{"compound": "LaTaO4", "space_group": "Pbca", "method": "r2SCAN", "density ρ [g/cm^3]": 7.76, "signed distance to the hull of all other phases (positive above) [meV per atom]": 21, "cohesive energy of the solid [eV atom⁻¹]": 7.38}
{"compound": "cubic perovskite KNbO3", "measured": "density 4.634 g/cm³ (cubic perovskite, calculated from crystal structure)", "method": "r2SCAN", "energy above the convex hull [meV per atom]": 9, "cohesive energy of the solid [eV atom⁻¹]": 5.93, "density ρ [g/cm^3]": 4.68}
{"compound": "Ca10AlTi8NbSi10O50", "space_group": "P-1", "method": "r2SCAN+SOC", "hole-band spin splitting [meV]": 0.00, "valence-band linear Rashba/Dresselhaus spin-splitting coefficient [eV Å]": 0.00, "spin splitting ΔCB [meV]": 0.00, "spin-splitting parameter α of the conduction band [eV Å]": 0.00}
{"compound": "Sb2AsS2", "space_group": "C2/m", "system": "neutral Sb-site vacancy, 4i, frac. coords. 0.05 0 0.33, μ_Sb at the Sb-rich limit", "method": "r2SCAN+rVV10", "remark": "ends as S on Sb's site beside a vacancy of S", "energy of formation [eV]": 1.57}
{"compound": "Sr2Ca2Cu3GaO9", "space_group": "Ima2", "method": "r2SCAN", "B [GPa]": 123}
{"compound": "CaZnGe", "space_group": "P6_3/mmc", "system": "(0001) surface plane, terminated by half a plane of Ca, with ZnGe beneath", "method": "r2SCAN", "E_surf [J/m²]": 0.97}
{"compound": "C10H6Br2N4", "space_group": "P-1", "method": "HSE06+D3", "calculated lowest direct band-gap energy E_dir [eV]": 2.563}
{"compound": "BaLa2In2O7", "space_group": "P42/mnm", "method": "HSE06", "optical dielectric constant": 4.09, "real part of the refractive index": 2.02, "double refraction": 0.007, "reflectance R (hν < Eg)": 0.115, "electronic polarizability [Å³ per formula unit]": 22.3}